| Crystal | Space group | Case | Theory | Remark | Em (H_i, lowest-barrier path) [eV] |
|---|---|---|---|---|---|
| CaSiO₃ | Cmcm | ion: H, by: interstitial, directions: 1 | r2SCAN (on a learned potential's structures, which DFT didn't relax again where its forces were small, with any size correction from that potential's own relaxations) | here with no correction for the supercell's size | 0.22 |